First-principles data

Crystal; Space group; Theory; Result
La2OSeF2; P63/m; DFT (r2SCAN); "Fröhlich polaron constant α of conduction electrons 2.88; e⁻ polaron binding energy 131 meV; e⁻ polaron eff. mass 1.7 m₀; Fröhlich coupling constant α for holes 3.58; polaron binding energy E_p (holes) 165 meV"
KYSiS4; P21; DFT (r2SCAN); "Fröhlich polaron constant α of conduction electrons 3.45; e⁻ polaron binding energy 107 meV; e⁻ polaron eff. mass 3.2 m₀; mean polar LO phonon energy 30 meV"
ZnSiAsP; I212121; DFT (r2SCAN); "Fröhlich polaron constant α of conduction electrons 0.156; e⁻ polaron binding energy 6.8 meV; e⁻ polaron eff. mass 0.37 m₀; Fröhlich coupling constant α for holes 0.157; polaron binding energy E_p (holes) 6.8 meV; mean polar LO phonon energy 44 meV"
K3PdH5; P4/mbm; DFT (r2SCAN); "Fröhlich polaron constant α of conduction electrons 4.73; e⁻ polaron binding energy 190 meV; e⁻ polaron eff. mass 3.7 m₀; Fröhlich coupling constant α for holes 5.86; mean polar LO phonon energy 38 meV"
Na2PdS2; Cmc21; DFT (r2SCAN); "Fröhlich polaron constant α of conduction electrons 1.97; e⁻ polaron binding energy 54 meV; e⁻ polaron eff. mass 1.2 m₀; Fröhlich coupling constant α for holes 2.39; polaron binding energy E_p (holes) 66 meV; hole polaron effective mass 2.9 m₀"
cassiterite (stannic oxide); -; DFT (r2SCAN); "Fröhlich polaron constant α of conduction electrons 1.01; e⁻ polaron binding energy 73 meV; e⁻ polaron eff. mass 0.26 m₀; Fröhlich coupling constant α for holes 2.63; polaron binding energy E_p (holes) 196 meV; hole polaron effective mass 2.6 m₀"
M'-type lutetium orthotantalate; -; DFT (r2SCAN); "Fröhlich polaron constant α of conduction electrons 3.74; e⁻ polaron binding energy 263 meV; e⁻ polaron eff. mass 5.3 m₀; Fröhlich coupling constant α for holes 4.00; polaron binding energy E_p (holes) 282 meV; hole polaron effective mass 6.9 m₀"
1T-zirconium(IV) selenide; P-3m1; r2SCAN+rVV10 and r2SCAN; "Fröhlich polaron constant α of conduction electrons 1.19; e⁻ polaron binding energy 32 meV; e⁻ polaron eff. mass 0.67 m₀; Fröhlich coupling constant α for holes 1.43; polaron binding energy E_p (holes) 40 meV; mean polar LO phonon energy 27 meV"
CuGa5S8; P-42m; DFT (r2SCAN); "Fröhlich polaron constant α of conduction electrons 0.546; e⁻ polaron binding energy 20 meV; e⁻ polaron eff. mass 0.26 m₀; Fröhlich coupling constant α for holes 1.80; polaron binding energy E_p (holes) 67 meV"
Tl2TiO3; Pnma; DFT (r2SCAN); "Fröhlich polaron constant α of conduction electrons 1.52; e⁻ polaron binding energy 71 meV; e⁻ polaron eff. mass 0.57 m₀; Fröhlich coupling constant α for holes 4.17; polaron binding energy E_p (holes) 204 meV; hole polaron effective mass 9.1 m₀"
anti-Ruddlesden-Popper Sr4P2O; I4/mmm; r2SCAN+rVV10 and r2SCAN; "Fröhlich polaron constant α of conduction electrons 1.60; e⁻ polaron binding energy 49 meV; e⁻ polaron eff. mass 0.42 m₀; Fröhlich coupling constant α for holes 3.26; polaron binding energy E_p (holes) 102 meV; mean polar LO phonon energy 30 meV"
Sr5Ga6O14; P21/c; DFT (r2SCAN); "Fröhlich polaron constant α of conduction electrons 2.24; e⁻ polaron binding energy 116 meV; e⁻ polaron eff. mass 0.57 m₀; Fröhlich coupling constant α for holes 13.8; mean polar LO phonon energy 50 meV"